LuCo intermetallic (space group No. 141) was studied in r2SCAN meta-GGA, where its formation energy from the elements equals -0.10 eV per atom.
Sr2Ag3Ga2 intermetallic (space group No. 63) was studied in r2SCAN meta-GGA, where its calculated bandgap equals 0.00 eV.
Within r2SCAN meta-GGA, PdCu3Zn4 intermetallic (space group No. 139) is found to have a plasma energy ħω_p of 7.61 eV, an RMS Fermi velocity of 10.7 ×10⁵ m/s, a ρ0 × λ of 9.35 ×10⁻¹⁶ Ω m², an ωp,min of 6.45 eV, a max. plasma freq. of 8.13 eV and a ρλ product along the best axis of 8.17 ×10⁻¹⁶ Ω m².
MoSi2 (001) (I4/mmm)/VP (10-10) (P6_3/mmc) was studied in r2SCAN+rVV10, where its interfacial work of separation equals 3.18 J/m2, its minimum atom–atom distance between film and substrate equals 2.50 Å and its Φ(film) − Φ(substrate) equals -0.263 eV.
A (010)-oriented surface of magnesium hafnium titanium nitride Mg3HfTi2N6 (space group No. 12) (4.6-Å-thick slab) was studied in HSE06 hybrid DFT, where its surface ionisation energy equals 4.62 eV.
Within r2SCAN+rVV10, a-Ge43Se40S17 (at.%) (remark: a learned potential made the glass) is found to have a harmonic lattice specific heat CV at 100 K of 0.236 J/g·K, a harmonic lattice specific heat CV at 150 K of 0.289 J/g·K, a harmonic lattice specific heat CV at 200 K of 0.317 J/g·K, a harmonic lattice specific heat CV at 250 K of 0.332 J/g·K, a harmonic lattice specific heat CV at 300 K of 0.342 J/g·K and a harmonic lattice specific heat CV at 400 K of 0.352 J/g·K.
the zirconium titanium nitride ZrTiN (space group No. 12) was studied in r2SCAN meta-GGA, where its Zr 4d PDOS per atom integrated over occupied states equals 2.8, its occupied Zr 4d band centre relative to EF equals -2.06 eV, its Ti 3d PDOS per atom integrated over occupied states equals 2.6, its occupied Ti 3d band centre relative to EF equals -1.96 eV, its N 2p PDOS per atom integrated over occupied states equals 4.1 and its occupied N 2p band centre relative to EF equals -5.11 eV.
Within G0W0@r2SCAN, Ca2AuN (space group Cmcm) is found to have a τe at 2 eV (G₀W₀) of 6.0 fs, an inelastic mean free path (IMFP) of 2 eV electrons from G₀W₀ of 2.0 nm, an inelastic mean free path (IMFP) of 5 eV electrons from G₀W₀ of 0.8 nm, a quasihole lifetime at 2 eV from one-shot GW of 2.3 fs and a hot-hole inelastic mean free path λh at 2 eV from one-shot GW of 0.58 nm.
Within r2SCAN meta-GGA, the silver zinc indium sulfide AgZn3InS5 (space group No. 1) is found to have a Frohlich constant for electrons of 0.497, an e⁻ polaron binding energy of 19 meV, an effective mass of the electron polaron of 0.21 mₑ, a polaron binding energy Ep (holes) of 47 meV and a mean energy of the longitudinal polar phonons of 38 meV.
Within r2SCAN+rVV10 shifted to the HSE06 gap, RbNa2Ag3As2 (space group R-3m) is found to have a calculated absorption onset energy minus bandgap of 0.02 eV, a lowest photon energy with direct absorption coefficient α_dir ≥ 10 μm⁻¹ of 1.83 eV, a 589 nm absorption coefficient due to k-conserving transitions of 18 per μm and an ideal solar cell efficiency η (thickness L = 0.5 μm, direct absorption) of 30.9 %.
HfO2 (hafnium dioxide) (space group No. 60) (-0.75% [001] uniaxial strain) was studied in HSE06 hybrid DFT (remark: doubtful), where its directionally averaged hole effective mass (harmonic mean) equals 2.744 mₑ.
the francium americium oxide Fr2AmO3 (space group No. 36) was studied in r2SCAN shifted to the HSE06 gap, where its n (E ∥ a, λ = 589 nm) equals 1.92, its refractive index n along [010] at λ = 589 nm equals 2.06 and its nc(589 nm) equals 2.41.
the potassium cobalt chromium chloride KCo2CrCl8 (space group No. 148) was studied in HSE06 hybrid DFT, where its calculated bandgap equals 2.98 eV.
Within HSE06 hybrid DFT, Sr8AlRh3O16 (space group I-42m) is found to have a magnitude of the largest Rh magnetic moment within atomic spheres of 0.90 μ_B and a magnitude of the largest O magnetic moment within atomic spheres of 0.16 μ_B.
NiTeO4 (space group No. 14) was studied in Boltzmann equation in r2SCAN+U (remark: without scattering by spins), where its κL,max/κL,min at 300 K from the r²SCAN+U phonon BTE equals 1.63, its r2SCAN+U BTE phonon thermal conductivity κph in the direction of poorest heat conduction at 300 K equals 15.88 W/(m·K), its orientation-averaged phonon thermal conductivity at T = 300 K from r²SCAN+U Boltzmann transport calculations equals 19.57 W/(m·K) and its mean phonon thermal conductivity κph at 300 K and 50 nm grain size calculated using r2SCAN with a Hubbard U correction equals 9.3 W/(m·K).
Ba3Hf2O7 (space group I4/mmm) was studied in r2SCAN meta-GGA, where its average volume per atom equals 15.8 Å³ per atom.
a (111)-oriented CsCl-type MgRh surface (space group No. 221) (a half-occupied layer of Rh termination above Mg) was studied in r2SCAN meta-GGA, where its mean of the two principal surface stresses (tension positive) equals 1.2 N/m.
Ga6As5Sb (space group No. 6) was studied in HSE06 hybrid DFT, where its strong optical absorption onset E_onset at 10 μm⁻¹ equals 2.352 eV, its optical reflectance for 589 nm light equals 35.02 %, its optical constant n at 589 nm equals 3.878, its 589 nm extinction coefficient equals 0.277, its optical constant n at 193 nm equals 1.704 and its 193 nm extinction coefficient equals 2.849.
Within r2SCAN meta-GGA, the copper platinum oxide CuPtO2 (space group No. 47) is found to have an average spin moment per Cu atom including induced moments of 0.61 μ_B.
Within r2SCAN meta-GGA, Sr2BN2Cl (space group No. 62) is found to have a Δa/a (%) per 1% ΔV/V of 0.34, a Δb/b (%) per 1% ΔV/V of 0.40 and a per cent change in c-axis length for a unit-cell volume change of 1 per cent of 0.26.
the sodium strontium arsenide NaSrAs (space group No. 189) was studied in r2SCAN+rVV10 and r2SCAN, where its centre wavenumber of the strongest Raman band equals 90 cm^-1, its area % of the strongest Raman peak equals 39, its Raman scattering efficiency S of the strongest mode equals 680 ×10⁻⁹ per cm per sr, its Raman scattering efficiency dS/dΩ summed over all modes equals 1700 ×10⁻⁹ per cm per sr and its average electronic contribution to the dielectric constant equals 7.28.
Within r2SCAN+U, CsVOF3 (space group Pbam) (at 300 K) is found to have a κph ∥ a of 0.66 W/(m·K) and a LTC along the b-axis of 0.54 W/(m·K).
A sheet of HfTaSnSe6 (space group Cm) (2 layers) was studied in r2SCAN+D3(BJ), where its energy of cleavage equals 0.36 J/m2.
Within r2SCAN meta-GGA, YC2 in contact with Si (110) is found to have an interface energy per unit area of 0.27 J/m2.
the AlNi–Al2O3 interface was studied in r2SCAN meta-GGA (remark: a learned potential made the glass; this method failed a lab check: effective work function on HfO₂), where its effective workfunction Φ_eff equals 3.815 eV.
ordered Sn0.5Ge0.5Se2 (space group No. 82) (m/n superlattice, m = 1, n = 1) was studied in r2SCAN+D3(BJ), where its calculated bandgap equals 1.84 eV.
Within HSE06 hybrid DFT, LiCoC2O6 (space group R-3) is found to have a formation energy from the elements of -1.55 eV per atom.
Within r2SCAN meta-GGA, a (10-10)-oriented surface of CoRu7 intermetallic (space group No. 187) (2 Ru termination above 2 Ru and CoRu) is found to have a work function φ of 4.87 eV.
W7Mo (space group Im-3m) was studied in r2SCAN meta-GGA, where its ratio of the two largest principal plasma energies (smaller/larger) equals 1, its solar absorptance of a flat surface equals 38 %, its luminous transmittance in daylight (200 nm film) equals 0.00 %, its plasmonic figure of merit −ε′/ε″ at 555 nm equals 0.00, its optical reflectance for 555 nm light equals 56 % and its variation of reflectance R with polarisation at 555 nm equals 0 points.
a (013)-oriented La5N4F surface (space group No. 71) (a half-occupied layer of F termination above La) was studied in r2SCAN meta-GGA, where its work function φ equals 2.87 eV.
Within r2SCAN meta-GGA, β-K2SO4-type caesium selenate (space group No. 62) is found to have a distance to the convex hull of 0.0 meV/atom, an energy of cohesion of 3.74 eV per atom and a density ρ of 4.44 g cm⁻³. In experiments on Cs2SeO4 (Pnma), the density is 4.45 g/cm³.
Within r2SCAN meta-GGA, Y2ScAg2 (space group P4/mbm) is found to have an EFG Vzz (Ag) of 9.92 ×10²¹ V/m² and a quadrupole asymmetry parameter for silver of 0.04.